Calculated properties

When trigonal silver indium aluminum oxide (Ag2InAlO4) (space group P-3m1) (temperature: 300, carriers: electrons, doping: 19) is calculated with r2SCAN meta-GGA, the thermoelectric power factor (PF) anisotropy ratio, best/worst axis, with electron doping optimised for the best axis (AMSET, T = 300 K) is 1.5, the peak n-type ZT at 300 K with an assumed lattice thermal conductivity is 0.12, the electron deformation potential is 5.9 eV, the ion-clamped dielectric constant passed to AMSET is 5.2 and the static dielectric constant ε_s (AMSET input) is 9.8.